Simulation summary

- As2 Co1 Fe1 Zr4 (Pm, #6): r2SCAN meta-GGA plasma frequency 2.34 eV, Fermi-surface rms average of v_F 2.69 ×10⁵ m/s, resistivity–mean free path product (ρλ) 26.1 ×10⁻¹⁶ Ω m², lowest free-carrier plasma energy 1.53 eV, largest principal plasma frequency 3.10 eV, ρλ product along the best axis 16.1 ×10⁻¹⁶ Ω m²
- Al2 Mn1 Pd5 (I4/mmm, #139): r2SCAN meta-GGA plasma frequency 4.45 eV, Fermi-surface rms average of v_F 6.07 ×10⁵ m/s, resistivity–mean free path product (ρλ) 16.1 ×10⁻¹⁶ Ω m², lowest free-carrier plasma energy 4.42 eV, largest principal plasma frequency 4.51 eV, ρλ product along the best axis 15.8 ×10⁻¹⁶ Ω m²